AlGaO3 (R32)
functional: GGA-PBEsol
unit cell volume (hexagonal axes): 274.4 Å³
number of formula units Z: 6

scandium(III) selenide (#70)
functional: HSE
unit cell volume (Z = 16): 1938 Å³

HfTiSb (P-62m)
functional: GGA-PBEsol
unit cell volume (9 atoms): 176.6 Å³

Lu5Pd4Si6 (#12)
functional: r²SCAN
unit cell volume: 538.5 Å³
number of atoms in the cell: 30